DFT results

Crystal & Method & Remark & Zero-frequency dielectric constant \\
\hline
amorphous Ta89Al11 oxide & r2SCAN & a learned potential made the glass & 16.949 \\